Calculated properties

Calculations on monoclinic GeNa$_{4}$O$_{3}$ (space group Cc) with DFT (LDA) yield a volume of the unit cell (Z = 4) of 458.9 Å³.
Calculations on monoclinic HN$_{5}$Sc$_{2}$Ti$_{2}$ (space group C2) with DFT-HSE06 yield a cell volume of 206.6 Å³, a number of atoms in the cell of 20 and a volume per atom of 10.33 Å³.
With AM05, we obtain for tetragonal WCuAl intermetallic (space group P4/nmm) a unit cell volume of 83.66 Å³ and a number of atoms in the cell of 6.
With vdW-DF2, we obtain for tetragonal MgCdSc$_{8}$Zr$_{2}$ intermetallic (space group I4/mmm) a unit-cell volume of 582.9 Å³ and a number of formula units Z of 2.
Calculations on cubic PbHfO3 (space group Pm-3m) with revPBE yield a unit cell volume of 73.31 Å³ and a number of atoms in the cell of 5.
Calculations on AlB2-type magnesium diboride (space group P6/mmm) with LAK yield a cell volume (Z = 1) of 28.40 Å³.
Calculations on hexagonal WNi$_{2}$ intermetallic (space group P6/mmm) with DFT-r2SCAN yield a unit-cell volume of 36.20 Å³, a number of formula units Z of 1 and a volume per atom of 12.07 Å³.
Calculations on C15 TaV2 (space group Fd-3m) with r2SCAN-L yield a unit cell volume of 361.0 Å³ and a number of atoms in the cell of 24.
With Stillinger-Weber (force field), we obtain for Hg4ZnS4Te (space group Imm2) a volume of the conventional unit cell (20 atoms) of 507.3 Å³.
With DFT-PBE, we obtain for ordered Hf$_{0.5}$Zr$_{0.5}$O$_{2}$ (space group P$\bar{4}$m2) a unit cell volume (6 atoms) of 68.36 Å³.
With r2SCAN+U, we obtain for double perovskite bismuth nickel manganese oxide (space group P2$_{1}$/c) a conventional cell volume of 231.8 Å³, a number of atoms in the cell of 20 and a volume per atom of 11.59 Å³.
Calculations on hexagonal europium indium arsenide EuIn$_{2}$As$_{2}$ (space group P6$_{3}$/mmc) with r2SCAN+D4 yield a unit cell volume of 275.0 Å³ and a number of atoms in the cell of 10.
Calculations on cubic iron sesquioxide (Fe$_{2}$O$_{3}$) (space group Ia$\bar{3}$) with r2SCAN+U yield a cell volume V of 836.0 Å³ and a number of formula units Z of 16.
Calculations on monoclinic GeNi$_{2}$PdPtSi$_{3}$ (space group Pm) with DFT-PBEsol yield a unit cell volume (Z = 1) of 109.0 Å³.
Calculations on V3Cr13 (space group Pm-3m) with DFT-PBE yield a cell volume (16 atoms) of 189.3 Å³.
With PET-OMAD-S (machine-learned potential), we obtain for CaAgSb (space group P63mc) a volume of the conventional unit cell of 143.8 Å³ and a number of atoms in the cell of 6.
With MACE-MPA-0 (machine-learned potential), we obtain for tetragonal Al$_{2}$Co$_{3}$Ge (space group P4/mmm) a cell volume of 69.91 Å³ and a number of formula units Z of 1.
Calculations on tetragonal Pt$_{2}$CoAl$_{3}$ intermetallic (space group P4/mmm) with DFT-PBEsol yield a conventional cell volume of 79.60 Å³ and a number of atoms in the cell of 6.
Calculations on W2Co (space group Cmcm) with DFT-HSE06 yield a volume of the unit cell (12 atoms) of 167.2 Å³.
With DFT-PBE, we obtain for tetragonal lutetium nickel borocarbide (LuNi$_{2}$B$_{2}$C) (space group I4/mmm) a volume of the conventional unit cell (Z = 2) of 127.4 Å³.
With r2SCAN+SOC, we obtain for orthorhombic NbInPb intermetallic (space group Cmcm) a unit cell volume (12 atoms) of 264.3 Å³.
Calculations on monoclinic thallium silver iodide TlAgI$_{3}$ (space group P2$_{1}$/m) with r2SCAN+rVV10 yield a cell volume (10 atoms) of 355.9 Å³ and a volume per atom of 35.59 Å³.
With DFT-r2SCAN, we obtain for Zr3Sn (space group P63/mmc) a volume of the conventional unit cell (8 atoms) of 178.6 Å³ and a volume per atom of 22.32 Å³.
Calculations on LaMnCoSi2 (space group P4/nmm) with DFT-r2SCAN yield a volume of the unit cell of 173.2 Å³ and a number of formula units Z of 2.
With DFT (LDA), we obtain for tetragonal ordered ZnSn$_{0.5}$Si$_{0.5}$As$_{2}$ (space group I$\bar{4}$2m) a unit cell volume (16 atoms) of 359.5 Å³.
With DFT-r2SCAN, we obtain for AlF3 (space group Fd-3m) a cell volume V (Z = 16) of 894.1 Å³.
With DFT-PBE, we obtain for CsW2Se6 (space group Fd-3m) a volume of the conventional unit cell of 2340 Å³ and a number of formula units Z of 8.
Calculations on Rh2RuTe6 (space group Pnma) with r2SCAN+rVV10 yield a cell volume of 851.4 Å³ and a number of atoms in the cell of 36.
With DFT-r2SCAN, we obtain for orthorhombic Ta$_{2}$Mn$_{3}$Fe intermetallic (space group Amm2) a volume of the unit cell (Z = 4) of 327.4 Å³.
Calculations on rhombohedral HgSTe$_{3}$Zn$_{3}$ (space group R3m) with DFT (LDA) yield a volume of the conventional unit cell (hexagonal axes) of 634.6 Å³, a number of formula units Z of 3 and a volume per atom of 26.44 Å³.
Calculations on tetragonal Mn$_{2}$FeCo intermetallic (space group I$\bar{4}$m2) with MEAM (force field) yield a cell volume V (8 atoms) of 94.09 Å³.
Calculations on hexagonal mercury zinc sulfide HgZnS$_{2}$ (space group P6$_{3}$mc) with Stillinger-Weber (force field) yield a volume of the conventional unit cell of 178.5 Å³ and a number of formula units Z of 2.